* Ca3Al2Si3O12 (Ia-3d, no. 230), oxygen vacancy: HSE06 (remark: further charges may be stable) transition level above valence band (+2/0) 3.52 eV, transition level below conduction band (+2/0) 3.55 eV, transition level above valence band (0/-1) 6.87 eV, transition level below conduction band (0/-1) 0.20 eV